{"compound": "Ba2Cu2HfSe5", "space_group": "C2/m", "system": "electrons", "method": "r²SCAN + spin-orbit coupling", "remark": "The undoped crystal's own electrons and holes change the coefficient by 10 μV/K or more up to 10¹⁸ per cm³ at 300 K, up to 10¹⁹ at 600 K and up to 10²⁰ at 900 K, and the second set's often at heavier doping and lower temperature too. Those values hang on the gap, and on giving electrons and holes the same relaxation time. r2SCAN usually makes a gap too narrow. HSE06 gives these bands a gap of 0.67 eV", "maximum S²σ/τ at 300 K [×10¹⁰ W/(m K² s)]": 5.4, "maximum S²σ/τ at 600 K [×10¹⁰ W/(m K² s)]": 16, "maximum S²σ/τ at 900 K [×10¹⁰ W/(m K² s)]": 23}
{"compound": "Ag3Pd2Sn", "space_group": "C2", "system": "at 10 GPa", "method": "TM", "calculated Eg [eV]": 0.00}
{"compound": "Zr3Nd2N3", "space_group": "P21/c", "method": "r2SCAN", "atomic volume [Å3/atom]": 17.4}
{"compound": "Mg7Ba3Ge4", "space_group": "C2/m", "method": "r2SCAN", "unscreened Drude ħω_p [eV]": 1.94, "minimum unscreened plasma energy over polarizations [eV]": 1.41, "lowest-energy plasmon [eV]": 11.50, "solar absorptance αs (opaque) [%]": 49, "T_vis of a 10 nm film [%]": 24, "spectral extent of optical hyperbolicity [eV]": 0.00}
{"compound": "VPd6In", "space_group": "P4/mmm", "system": "at 2.5 GPa", "method": "WC", "D(E) averaged from about 0.2 eV below to about 0.2 eV above EF [states/eV per atom]": 0.580, "spin polarisation near the Fermi level [%]": 43.66, "maximum atom-resolved spin moment [Bohr magnetons]": 0.601}
{"compound": "CrMnLa2O6", "space_group": "P-1", "method": "r²SCAN+U", "largest sphere-integrated spin magnetic moment [Bohr magnetons]": 3.28}
{"compound": "rock-salt KF(100) covered by cubic RbI(100)", "method": "r²SCAN+rVV10 with HSE06 band edges", "valence band offset ΔEv (positive if lower in KF) [eV]": 2.20, "conduction band offset ΔEc (positive if lower in KF) [eV]": -1.59}
{"compound": "GaRhRuHf", "space_group": "F-43m", "method": "PBEsol", "minimum optical phonon frequency ω_min at the Γ point (imaginary modes negative) [cm⁻¹]": 173.5}